Simulation summary

Q: What does r2SCAN give for Al3Ga4PdLa2 (#115)?
A: The bare conduction-electron plasma energy Ep is 3.33 eV, the lowest principal unscreened plasma frequency is 2.37 eV, the lowest volume plasmon energy Ep is 13.53 eV, the LSPR quality factor −ε′/ε″ (λ = 633 nm) is 0.32, the total solar absorptance of an opaque surface is 37 % and the visible light transmission (VLT) through a 10 nm film is 18 %.

Task: estimate the r²SCAN+U result for SrFe2O3(O2) (P2/c).
Answer: highest magnetic moment on any atom 3.89 Bohr magnetons, saturation magnetic polarisation Js 0.00 T and magnetic energy difference ΔE = E_other − EFM (lowest-energy other order) -234 meV per magnetic atom

Task: estimate the r2SCAN result for Fe3AlGe (R-3m).
Answer: product of resistivity and electron mean free path along the least favourable axis 59.2 ×10⁻¹⁶ Ω m²

Q: What does HSE06 give for p-type transport in NbHoO4 (#15)?
A: The thermopower at 600 K for a doping level of 1e+18 cm⁻³ is 733 μV K⁻¹, the thermopower at 600 K for a doping level of 1e+19 cm⁻³ is 535 μV K⁻¹, the thermopower at 600 K for a doping level of 1e+20 cm⁻³ is 340 μV K⁻¹ and the thermopower at 600 K for a doping level of 1e+21 cm⁻³ is 170 μV K⁻¹.

Task: estimate the SevenNet-l3i5 (machine-learned potential) result for CuCo2CrN (#123).
Answer: formation energy -0.1 eV/atom

Q: What does r2SCAN give for InS (Pnnm)?
A: The second-order elastic constant C44 is 18.2 GPa, the second-order elastic constant C55 is 19.3 GPa and the second-order elastic constant C66 is 30.1 GPa.

Q: What does HSE06 give for InSrNaF6 (#149)?
A: The density is 3.876 g cm⁻³, the average nearest-neighbor distance is 2.147 Å, the a is 5.699 Å, the lattice constant c is 5.170 Å and the mean bond length between the In site and its 6 nearest neighbours is 2.083 Å.

Q: What does r2SCAN give for Ag2Pd2Ca7 (#44)?
A: The ε′(633 nm) is -9.5 and the imaginary relative permittivity (2nk) at 633 nm is 6.9.

Q: What does r²SCAN+U give for PuNa2Rb3F9 (#164)?
A: The formation energy relative to the convex hull is 56 meV per atom and the density is 4.43 g cm⁻³.

Q: What does r2SCAN give for Rh3PdTe6 (#146)?
A: The Rh–Te nearest-neighbor distance is 2.64 Å and the Pd–Te nearest-neighbor distance is 2.69 Å.

Q: What does r²SCAN+D3(BJ)+SOC give for Ca2Cu3AlGe4 (P-4m2)?
A: The D(E) averaged from about 0.4 eV below to about 0.4 eV above EF is 0.254 states/eV per atom.

Task: estimate the r²SCAN+rVV10 result for AlScBa2Te5 (#36).
Answer: upper limit of the phonon spectrum 358 1/cm, zone-center wavenumber νLO of the highest longitudinal mode 358 1/cm, ⟨ωph⟩ 119 1/cm, Debye temperature from the mean phonon frequency 229 K, maximum phonon gap width Δω_max 31 1/cm and phonon zero-point energy EZP 22.2 meV per atom